DFT results

PBEsol+DMFT run on VNbO4 (100) surface in Cmm2, film thickness 6.6 Å finished: electronic heat capacity coefficient γ = 42.678 mJ/(mol K²)
PBEsol+DMFT run on L10 CoPt in P4/mmm, +3% biaxial strain in the (001) plane finished: electronic heat capacity coefficient γ = 47.20 mJ/(mol K²)